Computed values

Formula, Symmetry, Method, Remark, Result
monoclinic CsK₂Ag₃C₆, C2/m, GGA-PBEsol, doubtful: it relaxed to a cell whose proportions differ from the given one's by over 8%, volume of the unit cell (Z = 2) 618.6 Å³; volume per atom 25.78 Å³
tetragonal AgIn₃Sb₂Se₂, P-4m2, MACE-MPA-0 (machine-learned potential), -, volume of the unit cell (Z = 1) 260.9 Å³